Calculated properties

We ran PBEsol+DMFT at 600 K on black dioptase (CuSiO3) (R-3) (double counting: following, bands: pbesol, kelvin: 600) and found that its proportion of states on the magnetic ions at the poorer edge of the DMFT band gap, defined as 0 if the gap is absent or set by a broad band is 44 %. We ran r2SCAN+rVV10 on C26H42N4 (P-1) and found that its modulus of elasticity in shear is 5.4 GPa, its Young's modulus (Y) is 14.1 GPa, its Poisson's ratio is 0.31, its density is 1.23 g/cm³, its hydrostatic bulk modulus is 11.6 GPa and its AU is 1.8. We ran PET-OMat-S (machine-learned potential) on Ca3Sn (P63/m) (remark: without LO-TO splitting) and found that its highest phonon wavenumber at q = 0 (without LO–TO splitting) is 199 1/cm. When Cd26CuISe26 (F-43m) is calculated with HSEsol, the volume per atom is 27.9 Å^3/atom.